monoclinic IrS2 (space group C2/m) | r2SCAN | Fermi-level DOS projected onto Ir 5d orbitals (per eV per Ir atom) 0.33 | Fermi-level DOS projected onto S 3p orbitals (per eV per S atom) 0.31
tetragonal Ag4TeSe5 (space group I4/m) | r2SCAN | Fermi-level DOS projected onto Ag 4d orbitals (per eV per Ag atom) 0.22 | Fermi-level DOS projected onto Te 5s orbitals (per eV per Te atom) 0.081 | Fermi-level DOS projected onto Te 5p orbitals (per eV per Te atom) 0.18 | Fermi-level DOS projected onto Se 4p orbitals (per eV per Se atom) 0.63
monoclinic V2Ni6Rh (space group C2/m) | r2SCAN | Fermi-level DOS projected onto V 3d orbitals (per eV per V atom) 0.95 | Fermi-level DOS projected onto Ni 3d orbitals (per eV per Ni atom) 0.88 | Fermi-level DOS projected onto Rh 4d orbitals (per eV per Rh atom) 0.86
orthorhombic La4O3N (space group Cmmm) | r2SCAN | Fermi-level DOS projected onto La 5d orbitals (per eV per La atom) 0.56 | Fermi-level DOS projected onto La 4f orbitals (per eV per La atom) 0.14 | Fermi-level DOS projected onto O 2p orbitals (per eV per O atom) 0.043 | Fermi-level DOS projected onto N 2p orbitals (per eV per N atom) 0.051